crystal	symmetry	functional	remark	magnetic moment [μB per formula unit]
LaPdSb	P63mc	DFT (PBEsol)	-	0.00
hafnium chromium germanide (Hf$_{2}$Cr$_{4}$Ge$_{5}$)	Ibam, no. 72	r2SCAN meta-GGA	-	0.00
Y$_{2}$Co$_{3}$Ga$_{4}$ intermetallic	Fmmm, no. 69	r2SCAN meta-GGA	-	1.31
potassium magnesium palladium fluoride (K$_{2}$MgPdF$_{6}$)	Pmma, no. 51	r2SCAN meta-GGA	-	2.0
cesium neptunium fluoride (Cs$_{2}$NpF$_{8}$)	I4/mmm, no. 139	r2SCAN meta-GGA	-	1.00
sodium calcium rhenium oxide (Na$_{3}$Ca$_{2}$ReO$_{6}$)	C2/m, no. 12	r2SCAN meta-GGA	-	0.00
vanadium osmium silicide (VOsSi)	P6$_{3}$/mmc, no. 194	DFT (PBE)	-	0.00
iron scandium selenide (FeScSe$_{3}$)	I4$_{1}$/amd, no. 141	r²SCAN+rVV10	-	0.00
Ga$_{16}$TeO$_{24}$F$_{6}$	P-3, no. 147	r²SCAN+rVV10	-	0.00
Co$_{4}$OsAl intermetallic	C2/m, no. 12	r2SCAN meta-GGA	-	7.76
Co$_{7}$PtPd$_{6}$ intermetallic	P4/mmm, no. 123	WC	another spin order may be lower	15.50
Ti6MoIn5	C2/m	r2SCAN meta-GGA	-	0.00
Sc3Ga3Si	Imm2	r2SCAN meta-GGA	-	0.53
Zn2VP2O9	I4cm	r2SCAN meta-GGA	other calculations of this phase find no net moment	0.99
ZrGaS$_{3}$Br	R-3, no. 148	r²SCAN+rVV10	-	0.00
Rh$_{6}$CdIn$_{5}$ intermetallic	Cmmm, no. 65	r2SCAN meta-GGA	-	0.00
barium niobium oxide (Ba$_{2}$NbO$_{4}$)	I4/mmm, no. 139	r²SCAN+rVV10	-	0.00
Fe2RhSi	P42/mmc	r2SCAN meta-GGA	-	5.53
chromium zinc arsenide (Cr$_{5}$ZnAs$_{3}$)	P-3c1, no. 165	DFT (PBE)	-	0.00
full-Heusler VCo$_{2}$Si	-	WC	-	2.67
lithium telluride (Li$_{2}$Te)	P6$_{3}$/mmc, no. 194	r²SCAN+D4	-	0.00
GaRu$_{3}$SiP	P2$_{1}$2$_{1}$2$_{1}$, no. 19	r2SCAN meta-GGA	-	0.00
tungsten iron boride (WFe$_{2}$B$_{2}$)	P4/mbm, no. 127	r2SCAN meta-GGA	-	3.67
PtSeCl	Pmmn	rev-vdW-DF2	-	0.00
CdBaOSe	P6$_{3}$mc, no. 186	r²SCAN+rVV10	-	0.00
Ni$_{8}$Zn$_{5}$Sn$_{3}$ intermetallic	Pm-3m, no. 221	r2SCAN meta-GGA	-	0.00
zinc beryllium telluride (ZnBe$_{2}$Te$_{3}$)	Cc, no. 9	r2SCAN meta-GGA	-	0.00
Co$_{4}$CuIn$_{3}$ intermetallic	P4/mmm, no. 123	OFR2	another spin order may be lower	3.71
LuCu$_{2}$Be$_{2}$ intermetallic	I4/mmm, no. 139	DFT (PBEsol)	-	0.00
strontium copper fluoride (Sr$_{2}$CuF$_{6}$)	Cmce, no. 64	DFT (PBE)	-	1.00
Zr2TiBr6	Cm	rev-vdW-DF2	-	0.00
strontium iridium gallium silicide (SrIr$_{2}$GaSi)	P4/nmm, no. 129	r2SCAN meta-GGA	-	0.00